Computed values

TiSiC2 (space group R3m) by MACE-MPA-0 (machine-learned potential) => unit cell volume (hexagonal axes) 141.4 Å³, number of formula units Z 3, volume per atom 11.79 Å³
24R-SiC by r²SCAN => unit cell volume (hexagonal axes) 495.4 Å³, number of atoms in the cell 48
HfAgGe (space group P-6m2) by rev-vdW-DF2 => volume of the conventional unit cell (3 atoms) 54.67 Å³
Ba2PbWO6 (space group P21/c) by r²SCAN => unit cell volume (20 atoms) 323.4 Å³
Mg4ReN4 (space group P-43m) by MACE-MPA-0 (machine-learned potential) => conventional cell volume 114.4 Å³, number of atoms in the cell 9
V3SiN (space group Cmcm) by r²SCAN => unit-cell volume 224.8 Å³, number of formula units Z 4
wurtzite SiGe (space group P63mc) by DFT-LDA => unit cell volume 84.30 Å³, number of atoms in the cell 4
Si2TeS3 (space group Cm) by rVV10 => volume of the conventional unit cell 332.4 Å³, number of atoms in the cell 12, volume per atom 27.70 Å³
Ta3NbO10 (space group Pm) by GGA-PBEsol => unit cell volume (14 atoms) 193.6 Å³
TiSi3O8 (space group C2) by GGA-PBEsol => unit cell volume 413.8 Å³, number of formula units Z 2, volume per atom 17.24 Å³
LaScO3 (space group R-3) by HSE => volume of the unit cell (hexagonal axes, 30 atoms) 429.3 Å³
Y2GeI2 (space group R-3m) by r2SCAN+rVV10 => volume of the conventional unit cell (hexagonal axes) 486.6 Å³, number of atoms in the cell 15
W5TiN6 (space group P-6m2) by MACE-MPA-0 (machine-learned potential) => cell volume 118.0 Å³, number of atoms in the cell 12, volume per atom 9.835 Å³
CaMn6Ge6 (space group Immm) by r²SCAN => unit cell volume 411.6 Å³, number of atoms in the cell 26, volume per atom 15.83 Å³
Ga3P2N (space group Cc) by GGA-PBE => volume of the unit cell 415.5 Å³, number of formula units Z 4
DyCuPb (space group F-43m) by PET-OMat-S (machine-learned potential) => cell volume V 282.3 Å³, number of formula units Z 4